intermetallic TiAg2Al (space group P4/mmm, no. 123)
functional: DFT (PBEsol)
volume of the unit cell: 64.85 Å³
number of formula units Z: 1
volume per atom: 16.21 Å³

K7BaLu2B15O30 (space group R32)
functional: r2SCAN meta-GGA
volume of the unit cell (hexagonal axes): 2280 Å³
number of atoms in the cell: 165

vanadium selenide (VSe) (space group P6_3/mmc, no. 194)
functional: DFT (PBEsol)
remark: not the ground state
volume of the unit cell (4 atoms): 66.91 Å³

ZnTiCO (space group R3m, no. 160)
functional: r2SCAN meta-GGA
volume of the unit cell (hexagonal axes): 148.8 Å³
number of atoms in the cell: 12

Cd2SiO4 (space group C2/m, no. 12)
functional: MACE-MPA-0+D3(BJ) (machine-learned potential)
volume of the unit cell: 152.5 Å³
number of atoms in the cell: 14

Ba4Ca2FeRuSe12 (space group C2/m, no. 12)
functional: DFT (PBEsol)
volume of the unit cell: 1077 Å³
number of atoms in the cell: 40

elpasolite Cs2NaYF6
functional: DFT (PBEsol)
volume of the unit cell: 730.6 Å³
number of formula units Z: 4

intermetallic Pd3Cu3Au2 (space group Pmmm, no. 47)
functional: r2SCAN meta-GGA
volume of the unit cell (8 atoms): 114.9 Å³
volume per atom: 14.36 Å³

wurtz-stannite Ag2HgGeS4 (space group Pmn2_1, no. 31)
functional: r2SCAN meta-GGA
volume of the unit cell (16 atoms): 370.2 Å³

barium copper oxide (BaCu2O3) (space group Cmmm, no. 65)
functional: r2SCAN meta-GGA
volume of the unit cell (12 atoms): 179.0 Å³

Na2NpO3 (space group C2/m)
functional: r2SCAN meta-GGA
volume of the unit cell (Z = 4): 340.6 Å³
volume per atom: 14.19 Å³

intermetallic LuScAl2 (space group Fm-3m, no. 225)
functional: r2SCAN meta-GGA
volume of the unit cell: 323.2 Å³
number of atoms in the cell: 16

TiSnO4 (space group Cmmm)
functional: MACE-MPA-0 (machine-learned potential)
volume of the unit cell (Z = 2): 139.6 Å³

La3YGePTe2 (space group Pm, no. 6)
functional: PET-OMat-S (machine-learned potential)
volume of the unit cell: 243.8 Å³
number of atoms in the cell: 8

cesium scandium tin bromide (CsScSnBr6) (space group P312, no. 149)
functional: r²SCAN+rVV10
volume of the unit cell (9 atoms): 360.2 Å³
volume per atom: 40.02 Å³

ordered BaZr0.5Ti0.5O3 (space group Fm-3m, no. 225)
functional: r2SCAN meta-GGA
volume of the unit cell: 551.5 Å³
number of atoms in the cell: 40

cubic RbNiF3 (space group Pm-3m)
functional: PBE+U
volume of the unit cell: 69.79 Å³
number of formula units Z: 1

ordered Zr0.75Hf0.25O2 (space group I-42m, no. 121)
functional: DFT (PBEsol)
volume of the unit cell (48 atoms): 529.2 Å³

C10H8Br2Cl2CuN2 (space group P2_1/c, no. 14)
functional: r²SCAN+rVV10
volume of the unit cell (50 atoms): 641.0 Å³
volume per atom: 12.82 Å³

sphalerite-type CdTe
functional: rev-vdW-DF2
volume of the unit cell (8 atoms): 281.8 Å³

ordered K0.5Li0.5NbO3 (space group R3, no. 146)
functional: MACE-MPA-0+D3(BJ) (machine-learned potential)
volume of the unit cell (hexagonal axes, 30 atoms): 379.9 Å³
volume per atom: 12.66 Å³

zinc chromium silicide (ZnCrSi) (space group C2, no. 5)
functional: DFT (PBEsol)
volume of the unit cell: 225.3 Å³
number of formula units Z: 6

intermetallic Hf3Ag2AuZn6 (space group Immm, no. 71)
functional: DFT (PBEsol)
volume of the unit cell (Z = 2): 383.5 Å³

intermetallic Ta8Nb (space group I4/mmm, no. 139)
functional: r2SCAN meta-GGA
volume of the unit cell (Z = 2): 325.0 Å³

zirconium cobalt silicide (ZrCoSi2) (space group R-3m, no. 166)
functional: r2SCAN meta-GGA
volume of the unit cell (hexagonal axes): 172.9 Å³
number of formula units Z: 3

cesium potassium fluoride (CsK3F4) (space group I4_132, no. 214)
functional: HSE06 hybrid DFT
volume of the unit cell: 1380 Å³
number of formula units Z: 8

NiPtF6 (space group P-31c)
functional: r²SCAN+U
volume of the unit cell (16 atoms): 187.7 Å³
volume per atom: 11.73 Å³

europium silver arsenide (Eu4AgAs) (space group Cmmm, no. 65)
functional: HSE06+D3(BJ)
volume of the unit cell (12 atoms): 375.7 Å³
volume per atom: 31.31 Å³

magnesium zinc oxide (Mg3ZnO4) (space group P4/mmm, no. 123)
functional: optB88-vdW
volume of the unit cell: 78.00 Å³
number of formula units Z: 1

Ga3AlP2SbAs (space group P1)
functional: r2SCAN meta-GGA
volume of the unit cell: 366.1 Å³
number of formula units Z: 2

intermetallic AcAgSn (space group P6_3/mmc, no. 194)
functional: r2SCAN meta-GGA
volume of the unit cell (Z = 2): 177.1 Å³
volume per atom: 29.52 Å³

Cd2MgS2Te (space group Imm2, no. 44)
functional: HSE06 hybrid DFT
volume of the unit cell: 331.6 Å³
number of atoms in the cell: 12
volume per atom: 27.64 Å³